Computed values

compound & symmetry & case & method & remark & ρ (paramagnetic, DMFT, T = 600 K) [micro-ohm cm] \\
\hline
Mn$_{3}$SnC & Pm-3m & j: 0.3, double counting: fixed, bands: r2scan, kelvin: 600 & r²SCAN+DMFT at 600 K with J = 0.3 eV and a fixed double counting, paramagnetic, with an assumed rate for phonons & with mostly assumed scattering & 141 \\